DFT results

- LaEuAl₂O₆ (space group Imm2): r2SCAN hull distance 15 meV atom⁻¹, cohesive energy 6.47 eV per atom, D(E_F) 0.08 per eV per atom, Sommerfeld parameter γ from the bare DOS at E_F 1.9 mJ/(mol K²), calculated density 6.86 g cm⁻³
- Y₄Ni₃Ag (space group Pmm2): r2SCAN hull distance 35 meV atom⁻¹, cohesive energy 4.49 eV per atom, D(E_F) 0.71 per eV per atom, Sommerfeld parameter γ from the bare DOS at E_F 13.36 mJ/(mol K²), calculated density 6.28 g cm⁻³
- η-Mo₆Co₆C: r2SCAN hull distance 33 meV atom⁻¹, cohesive energy 5.36 eV per atom, D(E_F) 0.70 per eV per atom, Sommerfeld parameter γ from the bare DOS at E_F 21.4 mJ/(mol K²), calculated density 9.69 g cm⁻³
- HfNbCN (space group P4/mmm): PBEsol+DMFT electronic specific heat coefficient 3.784 mJ/(mol K²)
- Hf4GaC2Sb (space group P-6m2): r2SCAN hull distance 47 meV atom⁻¹, cohesive energy 6.58 eV per atom, D(E_F) 0.34 per eV per atom, Sommerfeld parameter γ from the bare DOS at E_F 6.48 mJ/(mol K²), calculated density 11.52 g cm⁻³, ΔE_f with SOC -0.826 eV per atom
- Ru₂Ni₃Al₃Si₂ (space group Amm2): PBEsol+DMFT electronic specific heat coefficient 6.32 mJ/(mol K²)
- TaRu2Sb (space group P4/mmm), on the lattice of HfRu2Sb: PBEsol+DMFT electronic specific heat coefficient 12.068 mJ/(mol K²)
- WRuCu (space group I4mm): PBEsol+DMFT electronic specific heat coefficient 8.046 mJ/(mol K²)